Simulation summary

r2SCAN meta-GGA predicts that a (11-1)-oriented surface of SrCeI4 (C2/c) (terminated by half a layer of I over I) has an E_vac − EF of 3.1 eV. DFT (PBEsol) predicts that a (11-22)-oriented surface of Hf5CuSn3 (P6_3/mcm) has an E_vac − EF of 4.0 eV. r2SCAN meta-GGA gives the (100) surface of La2IrPd3Ga4 (P-4m2) (ending in LaPd2Ga2 over LaIrPdGa2) an E_vac − EF of 3.9 eV. r2SCAN meta-GGA gives a (103)-oriented surface of ScRuSn (I4/mmm) (terminated by Sc over Ru) an E_vac − EF of 3.3 eV.